Simulation summary

PbHg2Zn2Se5 in R3m by r2SCAN meta-GGA → cell volume V (hexagonal axes, 30 atoms) 845.4 Å³
zircon-type YAsO4 in I41/amd by r2SCAN+rVV10 → unit cell volume (24 atoms) 311.8 Å³
HgCd3S2Se2 in Pmm2 by HSE06 hybrid DFT → unit-cell volume 218.5 Å³, number of atoms in the cell 8
orthorhombic SiSe2 in Ibam by MACE-MPA-0+D3(BJ) (machine-learned potential) → unit cell volume (12 atoms) 342.6 Å³
Ge3O4 in Pbam by r2SCAN+rVV10 → volume of the unit cell (Z = 2) 177.6 Å³, volume per atom 12.68 Å³
Ti6RhGa5 in Immm by r2SCAN meta-GGA → volume of the unit cell 368.9 Å³, number of formula units Z 2
orthorhombic GeS in Pnma by DFT-LDA → unit cell volume 151.5 Å³, number of formula units Z 4
AlW4 in I4/m by HSE06 hybrid DFT → unit cell volume 155.6 Å³, number of formula units Z 2
Y4Sc5 in Fmmm by r2SCAN meta-GGA → unit-cell volume 1039 Å³, number of formula units Z 4, volume per atom 28.86 Å³
YNiBi in P63/mmc by TPSS → cell volume V (Z = 2) 132.0 Å³, volume per atom 22.00 Å³
LaPtBiO6 in P312 by vdW-DF-cx → unit-cell volume 133.6 Å³, number of formula units Z 1
BiSnSe3 in P21/m by r2SCAN+rVV10 → unit-cell volume (10 atoms) 286.0 Å³, volume per atom 28.60 Å³